DFT results

According to r2SCAN meta-GGA, AcSnRuO$_{6}$ [P$\bar{3}$1c] has a V/N of 14.6 Å³/atom.